compound; symmetry; system; functional; remark; calculated widest DOS gap near the Fermi level EF [eV]
Fr₂NaTlCl₆; Fm-3m, No. 225; neutral Na on the Tl site (Na_Tl), periodic cell with 40 atoms; HSE06; doubtful; 2.989